- tetragonal Fe$_2$Pt$_3$Cu (space group P4/mmm): r²SCAN formation energy -0.30 eV per atom
- (010) orthorhombic GaO surface (space group Immm), 7.9 Å slab: HISS CBM depth below vacuum 2.35 eV
- hexagonal Tl$_5$Pb$_3$Cl$_{12}$ (space group P$\bar{6}$2m): r2SCAN+rVV10 average volume per atom 29.8 Å^3/atom
- ZnIn$_2$Se$_4$(100)/KMnF$_3$(100) interface: r2SCAN+rVV10 ideal work of separation (W$_{sep}$) 0.249 J/m², shortest interfacial contact distance 2.72 Å, potential step due to the interface dipole 0.178 eV
- P63/mmc Zn(0001) on Pm-3m LaAlO3(110): r2SCAN+rVV10 shortest interfacial contact distance 2.04 Å, potential step due to the interface dipole 0.94 eV
- orthorhombic LaMnC$_2$ (space group Amm2): r²SCAN C 2p orbital occupancy per atom 3.2, centroid of the occupied C 2p PDOS (E$_F$ = 0) -4.55 eV
- rhombohedral DyOF, Hf substituting for Dy: r2SCAN with HSE06 band edges N$_{unpaired}$ (excluding 4f, q = +1) 0.00, N$_{unpaired}$ (excluding 4f, q = 0) 1, N$_{unpaired}$ (excluding 4f, q = -1) 0.00
- triclinic C$_{14}$H$_8$N$_2$O$_6$U (space group P$\bar{1}$): r2SCAN+rVV10 electron effective mass m$_e$* at 23° to [011] 10 m0, electron effective mass m$_e$* at 18° from a 32 m0